| Formula | Symmetry | Functional | Result |
|---|---|---|---|
| Cu2CoGeSe4 | I-4, tetragonal | DFT (r2SCAN) | Co–Se nearest-neighbor distance 2.39 angstrom; Cu–Se nearest-neighbor distance 2.39 angstrom; Ge–Se nearest-neighbor distance 2.42 angstrom |
| Ni6CuSn | P-6m2, hexagonal | DFT (r2SCAN) | shortest Ni–Ni distance 2.42 angstrom; Ni–Cu nearest-neighbor distance 2.54 angstrom; Ni–Sn nearest-neighbor distance 2.56 angstrom |
| K2MnGeF6 | R-3, rhombohedral | r²SCAN+U | Mn–F nearest-neighbor distance 2.11 angstrom; Ge–F nearest-neighbor distance 2.22 angstrom; K–F nearest-neighbor distance 2.69 angstrom |
| Pb3MnBr8 | C222, orthorhombic | r²SCAN+U+rVV10 | Mn–Br nearest-neighbor distance 2.70 angstrom; Pb–Br nearest-neighbor distance 2.97 angstrom |
| Rb3Y3PuO8 | R-3m, rhombohedral | DFT (r2SCAN) | Pu–O nearest-neighbor distance 2.24 angstrom; Y–O nearest-neighbor distance 2.30 angstrom; Rb–O nearest-neighbor distance 2.96 angstrom |
| PtAu2Bi6 | P-31m, trigonal | r²SCAN+rVV10 | Pt–Bi nearest-neighbor distance 2.81 angstrom; Au–Bi nearest-neighbor distance 2.85 angstrom |
| La2GeP | Cmcm, orthorhombic | r²SCAN+rVV10 | shortest Ge–Ge distance 2.71 angstrom; La–P nearest-neighbor distance 2.88 angstrom |
| Pd2AuGa2 | P4/mbm, tetragonal | DFT (r2SCAN) | Pd–Ga nearest-neighbor distance 2.56 angstrom; Au–Ga nearest-neighbor distance 2.73 angstrom |
| Ag2RhF5 | Cmcm | DFT (r2SCAN) | Rh–F nearest-neighbor distance 1.96 angstrom; Ag–F nearest-neighbor distance 2.29 angstrom |
| TlAgB2Cl8 | R-3 | r²SCAN+rVV10 | B–Cl nearest-neighbor distance 1.85 angstrom; Ag–Cl nearest-neighbor distance 2.75 angstrom; Tl–Cl nearest-neighbor distance 3.38 angstrom |
| Ca2RhZn2 | Immm, orthorhombic | DFT (r2SCAN) | Rh–Zn nearest-neighbor distance 2.54 angstrom; Ca–Zn nearest-neighbor distance 3.12 angstrom |
| Y2Au3Zn4Al | P-4m2 | DFT (r2SCAN) | Au–Zn nearest-neighbor distance 2.52 angstrom; Zn–Al nearest-neighbor distance 2.58 angstrom; Y–Zn nearest-neighbor distance 3.09 angstrom |
| SrAlRuO6 | P312, trigonal | DFT (r2SCAN) | Al–O nearest-neighbor distance 1.88 angstrom; Ru–O nearest-neighbor distance 1.88 angstrom; Sr–O nearest-neighbor distance 2.54 angstrom |
| LuFeBr | P-3m1 | r²SCAN+rVV10 | shortest Fe–Fe distance 2.19 angstrom; Lu–Br nearest-neighbor distance 2.88 angstrom; Lu–Fe nearest-neighbor distance 2.88 angstrom |
| Th2Ni3ZnSi4 | P-4m2 | DFT (r2SCAN) | Ni–Si nearest-neighbor distance 2.33 angstrom; Zn–Si nearest-neighbor distance 2.43 angstrom; Th–Si nearest-neighbor distance 3.10 angstrom |
| Na2TlPuBr8 | P2/m, monoclinic | r²SCAN+U | Tl–Br nearest-neighbor distance 2.67 angstrom; Pu–Br nearest-neighbor distance 2.82 angstrom; Na–Br nearest-neighbor distance 2.88 angstrom |
| LaRh2GaSi | P4/nmm, tetragonal | DFT (r2SCAN) | Rh–Si nearest-neighbor distance 2.43 angstrom; Rh–Ga nearest-neighbor distance 2.57 angstrom; La–Rh nearest-neighbor distance 3.15 angstrom |
| Y6NSe3S2 | C2/m, monoclinic | DFT (r2SCAN) | Y–N nearest-neighbor distance 2.49 angstrom; Y–S nearest-neighbor distance 2.71 angstrom; Y–Se nearest-neighbor distance 2.88 angstrom |
| RbBe2RhF8 | R-3m, rhombohedral | DFT (r2SCAN) | Be–F nearest-neighbor distance 1.47 angstrom; Rh–F nearest-neighbor distance 1.97 angstrom; Rb–F nearest-neighbor distance 3.07 angstrom |
| HfAgIn2 | P4/mmm | DFT (r2SCAN) | Ag–In nearest-neighbor distance 2.99 angstrom; Hf–In nearest-neighbor distance 3.10 angstrom |
| KHgBrF2 | P21/m | r²SCAN+rVV10 | Hg–F nearest-neighbor distance 2.16 angstrom; Hg–Br nearest-neighbor distance 2.51 angstrom; K–F nearest-neighbor distance 2.52 angstrom |
| Zr2VTe6 | C2/m | r²SCAN+rVV10 | V–Te nearest-neighbor distance 2.78 angstrom; Zr–Te nearest-neighbor distance 2.83 angstrom |
| CaPdSn | Pnma | DFT (r2SCAN) | Pd–Sn nearest-neighbor distance 2.72 angstrom; Ca–Pd nearest-neighbor distance 3.08 angstrom |
| ZrOF2 (zirconyl fluoride) | Pnna, orthorhombic | DFT (r2SCAN) | Zr–O nearest-neighbor distance 1.94 angstrom; Zr–F nearest-neighbor distance 2.08 angstrom |